First-principles data

* barium metatantalate [#55], neutral vacant tantalum site, Ta-rich: DFT (r2SCAN) unrelaxed formation energy 19.85 eV, change of net moment 1 μB
* LaRhGa3 [Cmcm]: DFT (r2SCAN) resistivity times mean free path along worst axis 34.0 ×10⁻¹⁶ Ω m²